Calculated properties

zirconium titanium nitride (Zr₂TiN) (space group P6₃/mmc), (11-20) facet, 4.8 Å slab / DFT-r2SCAN / density of states within about 0.2 eV of the Fermi energy 1.193 states/eV per atom
calcium indium rhodium oxide (Ca₂InRhO₆) (space group P2₁/c) / DFT-r2SCAN / volume 12.1 A^3/atom
magnesium indium tin phosphide (MgInSnP) (space group P4mm) / BLYP / theoretical band-gap energy 0.00 eV
AmI₂Se₂ (space group P-1) / r2SCAN+rVV10 / Am-projected spin moment magnitude from a calculation with spin-orbit coupling 5.72 Bohr magnetons / Se-projected spin moment magnitude from a calculation with spin-orbit coupling 0.19 Bohr magnetons
calcium yttrium manganese silicide (CaY₃Mn₄Si₄) (space group P4mm) / r2SCAN + SOC / MAE/V 0.32 MJ/m³ / magnetocrystalline anisotropy (MCA) 0.12 meV per magnetic atom
GaAlO3 (space group R32), Cr on Ga's site / DFT-HSE06 (remark: further charges may be stable) / FWHM at 300 K of the luminescence from electron capture by a centre of charge +1 0.80 eV
Rb2TbYO4 (space group P-3m1), O vacancy, site 2d at 1/3 2/3 0.59, in the growth that favours it most / r2SCAN with HSE06 band edges (remark: further charges may be stable) / defect formation energy E^f for a mid-gap Fermi level 1.24 eV
cadmium tin zinc telluride (CdSnZn₂Te₄) (space group C2/m) / DFT-HSE06 / theoretical band-gap energy 0.00 eV